Within r2SCAN+U, NpMnSrO5 (space group P-1) is found to have a formation energy of -3.0 eV/atom. Zn6S5Se (space group Pmm2) was studied in r2SCAN+D4 (remark: doubtful: it includes the strain energy of another functional's geometry), where its formation energy equals -1.0 eV/atom. Within r2SCAN meta-GGA, Nb2MnAu9 (space group P4/mmm) (remark: doubtful) is found to have a formation energy of 0.1 eV/atom. CdRb2Br3Cl (space group Immm) was studied in r2SCAN+rVV10, where its formation energy equals -1.7 eV/atom.